At the r2SCAN level, Pd5PtGa2 in Pbam shows an unscreened intraband plasma energy of 4.40 eV, a smallest principal value of unscreened ħω_p of 4.22 eV, a −Re(ε)/Im(ε) at a wavelength of 633 nm of 0.00, a fraction of incident sunlight absorbed by an opaque specimen of 38 %, a visible light transmittance of a 10 nm film of 14 % and a hyperbolic window width of 0.00 eV.
At the r2SCAN level, the neutral point defect Va_O in orthorhombic Mo3In2O12 (8d (0.24, 0.33, 0.49), O-rich chemical potentials) shows an unrelaxed formation energy E_f of 5.24 eV and a change in net magnetic moment of 0.0 μB.
According to r2SCAN, V2Co3Ga in Cmmm has a magnitude of C_Q(Ga) of 23.0 MHz and a highest ν_NQR(Ga) of 11.8 MHz.
According to PBEsol + spin-orbit coupling, PbLi3 in Fm-3m has an electron-phonon coupling strength of 0.47, a partial λ of the lowest three phonon branches relative to λ_tot of 57 %, a superconducting transition temperature of 0.51 K, a T_c^aniso of 0.56 K, a Tc (McMillan) of 0.72 K and a superconducting transition temperature from the Allen–Dynes formula of 0.73 K.
At the PBEsol+D3(BJ) level, Ga2Rb2As2O in C2/m shows an electron effective mass m* of 0.25 mₑ.
According to r2SCAN, Cr3Mo2V4 in P-3m1 has a ρλ figure of merit along the worst transport axis of 12.7 ×10⁻¹⁶ Ω m² and a current spin polarisation P of -1 %.
At the r2SCAN level, Pd4BaB in Pnma shows a Drude plasma frequency of 2.82 eV, an RMS Fermi velocity of 4.76 ×10⁵ m/s, a λ × ρ_0 of 31.1 ×10⁻¹⁶ Ω m², a lowest plasma frequency ω_p of 1.92 eV, a largest intraband plasma frequency of 3.67 eV and a figure of merit ρλ along the optimal transport axis of 19.6 ×10⁻¹⁶ Ω m².
According to r²SCAN+rVV10 with HSE06 band edges, cubic TaN(100) on a rhombohedral LiNbO3(11-20) substrate (remark: this method failed a lab check: a barrier's change between two metals on one substrate) has an electron injection barrier of 0.60 eV and a hole injection barrier of 4.44 eV.
According to r2SCAN, Cu4Ni2La in I4/mmm has a ρλ figure of merit along the worst transport axis of 20.8 ×10⁻¹⁶ Ω m².
According to r2SCAN, Cr4V5 in I4/mmm has a V 3d PDOS per atom integrated over occupied states of 3.9, an occupied V 3d band center relative to the Fermi level of -1.53 eV, a Cr 3d PDOS per atom integrated over occupied states of 5.2 and an occupied Cr 3d band center relative to the Fermi level of -1.71 eV.
At the BEEF-vdW level, fluorite-type Sn2Pt shows a lowest ω_opt(Γ) (< 0 if imaginary) of 116.8 1/cm.
According to HSE06, LaSeO3F in P-1 (under uniaxial strain of -3% in the [001] direction) has a theoretical bandgap energy of 6.02 eV.
According to r²SCAN+U shifted to the HSE06 gap, Ni2Ra2RbF9 in R3m has a long-wavelength refractive index of 1.58, an optical dielectric constant of 2.50, a RI at 589 nm of 1.59, a long-wavelength refractive-index anisotropy of 0.005, an optical birefringence at 589 nm of 0.005 and a V_d of 82.
At the r2SCAN level, Zn3(AsO4)2·4H2O in P-1 shows a specific heat at constant volume at 298 K of 0.674 J g⁻¹ K⁻¹.
According to r2SCAN, the (001) surface of Ta3GdO9 in P21/m (terminated by 2 O over Gd) has a surface energy γ of 1.64 J/m².
According to r²SCAN + spin-orbit coupling, ZnCrZr2 in P4/mmm has a Cr orbital moment for magnetization along the c axis of -0.041 μB and an orbital moment of Cr for a-axis magnetisation of -0.030 μB.
At the PET-OMat-S (machine-learned potential) level, Cd4Hg4Se7Te in Pmm2 shows a heat of formation of -0.39 eV per atom.
At the r2SCAN level, Sn3Ti5 in P63/mcm shows a root-mean-square displacement of titanium along the c axis at 298 K of 0.085 Å, a u_rms of Ti perpendicular to c at 298 K of 0.084 Å, a root-mean-square displacement of tin along the c axis at 298 K of 0.077 Å and a u_rms of Sn perpendicular to c at 298 K of 0.073 Å.
According to r2SCAN, PbZrF6 in Cmme (remark: has imaginary modes) has a static ε_r of 18.2.
At the r²SCAN+SOC level, Sn substituting for Sb in InGa3N2Sb2 in C2 (12.5% Sn) shows a mean density of states in a window of roughly ±0.4 eV centred on E_F of 0.165 states/eV per atom.
According to r²SCAN with HSE06 band edges, the point defect Mg_Cu in TiMgCu2S4 in I-42m (remark: further charges may be stable) has a number of unpaired electrons in the +1 charge state of 0.00 and a number of unpaired electrons in the 0 charge state of 1.
At the EAM (force field) level, CuAu3 in P21/m shows a relative energy E_rel (reference: Pmmn structure) of -1.20 meV atom⁻¹.
According to HSE06, AuMoZr2 in Fm-3m (remark: without LO-TO splitting) has a highest optical phonon frequency at Γ of 191 1/cm.
At the r²SCAN+rVV10 level, hexagonal CdSe(0001)A deposited on trigonal Ag2BaS2(0001) shows a work of separation W_sep of 0.77 J/m², a shortest film–substrate distance of 2.73 Å and an interface dipole potential of 0.45 eV.